Compound, System, Method, Remark, Result
"glassy O-Zr-Al (18.2 at.% Zr and 18.2 at.% Al, balance O)", Sc atom occupying an Al site, HSE06, this method missed its lab check; a learned potential made the glass; only 2 of 6 sites gave a value, standard deviation over sites of the vertical level above valence band (charge +1 to 0) 0.27 eV
"glassy O-Al (40 at.% Al, balance O)", Se atom occupying an O site, HSE06, this method missed its lab check; a learned potential made the glass, standard deviation over sites of the vertical level above valence band (charge +2 to +1) 0.63 eV; standard deviation over sites of the vertical level above valence band (charge +1 to 0) 0.16 eV; standard deviation over sites of the vertical level above valence band (charge 0 to +1) 0.24 eV
"glassy O-Sr-Ti (20 at.% Sr and 20 at.% Ti, balance O)", Si atom occupying a Ti site, HSE06, this method missed its lab check; a learned potential made the glass, standard deviation over sites of the vertical level above valence band (charge +1 to 0) 0.21 eV